DFT (r2SCAN) run on AgRuO3 [R-3c] finished: average QTAIM charge of Ag = 0.79 e, average QTAIM charge of Ru = 2.07 e, average QTAIM charge of O = -0.95 e
DFT (r2SCAN) run on Y2IrSi2 [C2/m] finished: Fermi-level density of states g(EF) in the presence of SOC = 0.38 per eV per atom, SOC-corrected cohesive energy = 5.81 eV/atom
r2SCAN with HSE06 band edges run on ordered Mg0.75Hg0.25S [P-43m], Mg-site vacancy (remark: further charges may be stable) finished: unpaired-spin count for q = +4 = 0.00, unpaired-spin count for q = +2 = 0.00, unpaired-spin count for q = 0 = 0.00, unpaired-spin count for q = -1 = 1, unpaired-spin count for q = -2 = 0.00
DFT (r2SCAN) run on Au2Hf2O5 [C2/m] finished: E_form = -2.41 eV/atom
PET-MAD-S 1.6 (machine-learned potential) run on ordered Cs0.5Rb0.5CaBi [P4mm] finished: E_form = -0.92 eV/atom
hybrid DFT (HSE06) run on Ba4BiSbO [I4mm] finished: computed band gap Eg = 1.12 eV
hybrid DFT (HSE06) run on CuMg2GaS4 [I-42m], (110) surface, ending in Mg2S2 over CuGaS2, from the bulk band edges finished: E_vac − E_CBM = 3.20 eV
hybrid DFT (HSE06) run on Cs2KCo3Se6 [C2/m], under biaxial strain of +2.4% in the (100) plane finished: lowest optical-branch frequency at the BZ center (negative for an imaginary mode) = 41.74 1/cm
r2SCAN+rVV10 shifted to the HSE06 gap run on C5H6N2O2 [Ibam] finished: real part of the refractive index for E ∥ a at 589 nm = 1.81, refractive index at 589 nm for light polarized along b = 2.03, c-axis refractive index at 589 nm = 1.51
hybrid DFT (HSE06) run on FrLu3F10 [P3m1] finished: computed band gap Eg = 8.90 eV
r2SCAN+rVV10 run on PbGd2I2 [P-3m1] finished: EFG Vzz (I) = -2.80 ×10²¹ V/m², EFG asymmetry parameter η at the I site = 0.00, magnitude of the I quadrupole coupling constant = 46.6 MHz, frequency of the uppermost I NQR line = 14.0 MHz
DFT (r2SCAN) run on γ-dicalcium silicate finished: ρ_calc = 2.98 g/cc, signed distance to the hull of all other phases (positive above) = -24 meV atom⁻¹, atomisation energy per atom = 6.21 eV/atom [experiment: density = 2.97 g/cm³ (γ (shannonite))]
r2SCAN+rVV10 run on CsPbSbBr6 [P312] finished: electron effective mass in the ab plane = 0.82 mₑ, c-axis electron effective mass = 1.3 mₑ
HSE06 + spin-orbit coupling run on MgZn2O3 [Immm], holes finished: S at carrier concentration 1e+18 cm⁻³ and T = 300 K = 672 uV/K, S at carrier concentration 1e+19 cm⁻³ and T = 300 K = 474 uV/K, S at carrier concentration 1e+20 cm⁻³ and T = 300 K = 282 uV/K, S at carrier concentration 1e+21 cm⁻³ and T = 300 K = 130 uV/K
r2SCAN+U+rVV10 run on NH4Fe(HCO2)Cl2 [C2/c] finished: average spin moment per Fe atom including induced moments = 4 μ_B
DFT (r2SCAN) run on ordered LaAu2Ge0.5Si1.5 [P-4m2] finished: stiffness coefficient c11 = 155 GPa, stiffness coefficient c12 = 86.2 GPa, stiffness coefficient c13 = 94.8 GPa, stiffness coefficient c33 = 155 GPa, stiffness coefficient c44 = 50.5 GPa, stiffness coefficient c66 = 43.5 GPa
r2SCAN+U run on NaCr3O8 [C2/m], (112) surface, O-terminated, with O beneath, from the bulk band edges finished: E_vac − E_CBM = 5.59 eV
MEAM (force field) run on CoPt5 [P-62m], (10-10) surface, t_film = 4.1 Å finished: surface energy γ = 2.37 J m-2
DFT (r2SCAN) run on SmCuO2 [R-3m], 300 K finished: heat-carrier mean free path (median) = 110 nm, thermal-conductivity-weighted median phonon group velocity = 2.9 km/s, median phonon lifetime (heat-carrying modes) = 34 ps
revTPSS run on V [Im-3m] finished: elastic stiffness constant C33 = 284 GPa, elastic stiffness constant C44 = 22.9 GPa, elastic stiffness constant C66 = 22.9 GPa [experiment: C44 = 43.2 GPa (bcc, 298 K)]
DFT (r2SCAN) run on Pt2RhIn [I-4m2] finished: mean Bader atomic volume of platinum = 17.6 Å^3, mean Bader atomic volume of rhodium = 15.3 Å^3, mean Bader atomic volume of indium = 13.2 Å^3
DFT (r2SCAN) run on IrSe2F [C2/m], 300 K finished: force from third-order IFCs as % of that from second-order IFCs at classical thermal displacements = 15, % of heat-carrying phonon scattering from 4ph processes = 4, coherences' conductivity κC as a percentage of total lattice thermal conductivity = 0.00
DFT (r2SCAN) run on Y3Ga3Ge [Imm2] finished: volume magnetization μ0M = 0.046 T, DOS spin polarization at EF = 6 %
the study of doping limits (r2SCAN, against HSE06's band edges) run on sodium germanate (Na2GeO3) [Cmc21] finished: n-type Fermi-level limit below EC = -0.40 eV, p-type doping limit relative to the valence band maximum = 0.80 eV